Simulation summary

Sn3Zn3Se5Te (space group No. 156) / SevenNet-l3i5 (machine-learned potential) / volume of the unit cell 372.1 Å³ / number of atoms in the cell 12
Zn2SnS4 (space group I-42m) / r2SCAN meta-GGA / volume of the unit cell (14 atoms) 315.6 Å³ / volume per atom 22.54 Å³
Ba3As2Bi (space group No. 189) / DFT (PBEsol) / volume of the unit cell 455.0 Å³ / number of atoms in the cell 12 / volume per atom 37.92 Å³
Fr2SbAs2 (space group C2/m) / DFT (PBEsol) / volume of the unit cell 861.4 Å³ / number of atoms in the cell 20
FrLiNd2O4 (space group Cmcm) / r2SCAN meta-GGA / volume of the unit cell (32 atoms) 551.4 Å³
MnFe3P4 (space group No. 25) / r2SCAN meta-GGA / volume of the unit cell (Z = 1) 88.91 Å³
K2PbCdF6 (space group P21/c) / r2SCAN meta-GGA / volume of the unit cell (Z = 2) 355.4 Å³ / volume per atom 17.77 Å³
Ag2MgSiSe4 (space group I-4) / r2SCAN meta-GGA / volume of the unit cell 402.1 Å³ / number of atoms in the cell 16 / volume per atom 25.13 Å³
pyrite-type MnSe2 (space group Pa-3) / BEEF-vdW / volume of the unit cell 271.2 Å³ / number of atoms in the cell 12
ordered InP0.25As0.5Sb0.25 (space group No. 121) / WC / volume of the unit cell (16 atoms) 471.8 Å³ / volume per atom 29.49 Å³
PbO2 (space group Pnnm) / DFT-LDA / volume of the unit cell (6 atoms) 79.48 Å³ / volume per atom 13.25 Å³
Ag4In (space group No. 43) / r2SCAN meta-GGA / volume of the unit cell (Z = 8) 729.6 Å³
RhVS3 (space group R-3) / r²SCAN+rVV10 / volume of the unit cell (hexagonal axes) 496.2 Å³ / number of formula units Z 6
ZrSe2 (space group No. 225) / DFT (PBEsol) / volume of the unit cell (Z = 4) 276.2 Å³
BaCdIrZn6 (space group No. 156) / PET-OMat-S (machine-learned potential) / volume of the unit cell 175.6 Å³ / number of atoms in the cell 9 / volume per atom 19.51 Å³
CeCu2In (space group No. 225) / r2SCAN meta-GGA / volume of the unit cell 306.6 Å³ / number of formula units Z 4 / volume per atom 19.16 Å³
C14H8Se2 (space group Pbca) / rVV10 / volume of the unit cell (96 atoms) 1082 Å³
Zr4SnC2Se (space group P-6m2) / DFT (PBEsol) / volume of the unit cell (Z = 1) 134.5 Å³ / volume per atom 16.81 Å³
NbAsS (space group No. 71) / PET-MAD-S 1.6 (machine-learned potential) / volume of the unit cell (12 atoms) 211.8 Å³
YLuCu2In4 (space group No. 38) / r2SCAN meta-GGA / volume of the unit cell 335.9 Å³ / number of formula units Z 2 / volume per atom 20.99 Å³
Ti3NbCN3 (space group No. 38) / TM / volume of the unit cell (Z = 2) 159.3 Å³ / volume per atom 9.956 Å³
ordered In0.25Ga0.75Te0.5Se0.5 (space group No. 8) / r²SCAN+D3(BJ) / volume of the unit cell 460.2 Å³ / number of atoms in the cell 16
AcThB4C2 (space group R-3m) / r2SCAN meta-GGA / volume of the unit cell (hexagonal axes, 72 atoms) 949.7 Å³ / volume per atom 13.19 Å³
ordered Cd0.5Zn0.5SnSb2 (space group No. 82) / r²SCAN+rVV10 / volume of the unit cell 522.9 Å³ / number of atoms in the cell 16